formula  symmetry  theory  result
Ba₃Br₂O₂  C2/m  r2SCAN+rVV10  cell volume 414.0 Å³; number of atoms in the cell 14; volume per atom 29.57 Å³
AgCdCsS₂  I4̄m2  DFT-PBEsol  cell volume (Z = 2) 253.6 Å³
CMo₄N₂Si  Pmm2  optB88-vdW  cell volume 92.46 Å³; number of atoms in the cell 8
ordered Ba₀.₅Sr₀.₅TiO₃  P4/mmm  DFT-r2SCAN  cell volume (10 atoms) 123.8 Å³
CGe₂PbSi₆  Cm  SOGGA  cell volume (Z = 2) 382.8 Å³
GeHfO₈Zr₂  P4̄m2  MACE-MPA-0 (machine-learned potential)  cell volume (12 atoms) 136.3 Å³; volume per atom 11.36 Å³
Co₅Pd₂  C2/m  DFT-PBE  cell volume 173.4 Å³; number of formula units Z 2; volume per atom 12.39 Å³
rock-salt PbSe  Fm-3m  DFT-PBEsol  cell volume (Z = 4) 226.6 Å³; volume per atom 28.33 Å³
CoNi₄Sn  C2/m  DFT-PBEsol  cell volume 141.4 Å³; number of atoms in the cell 12; volume per atom 11.78 Å³
InPt  Pm3̄m  DFT-r2SCAN  cell volume (2 atoms) 35.38 Å³; volume per atom 17.69 Å³
Pd₂S₆Sn  P3̄m1  r2SCAN+rVV10  cell volume (9 atoms) 184.5 Å³
Cu₂InYb₂  P4/mbm  DFT-r2SCAN  cell volume (10 atoms) 209.3 Å³
Al₁₀Co₈CuIr  P2/m  DFT-PBEsol  cell volume (Z = 1) 233.2 Å³; volume per atom 11.66 Å³
GdIIn  P3̄m1  r2SCAN+rVV10  cell volume (6 atoms) 199.9 Å³
BeSe₄Zn₃  I4̄2m  DFT-PBEsol  cell volume 334.3 Å³; number of atoms in the cell 16; volume per atom 20.89 Å³
Ti4PdPt3Si4  P-43m  rSCAN  cell volume (12 atoms) 201.3 Å³